Simulation summary

With HSE06, we obtain for Ti7Ni6 [R-3m] (+0.75% biaxial strain in the (0001) plane) (remark: doubtful: the cell's symmetry or starting geometry may have kept it from a lower structure) a volume of 13.5 Å³ per atom.